Compound  Space group  Case  Functional  Lattice constant a [Å]  Lattice constant c [Å]  Density [g/cm³]  Mean distance to the nearest neighbour [Å]  Shortest distance from P to its first shell of neighbours [Å]  Longest distance from P to its first shell of neighbours [Å]
CePtPO  P4/nmm, no. 129  under 4 GPa  r²SCAN  3.966  8.043  10.03  2.375  2.423  2.423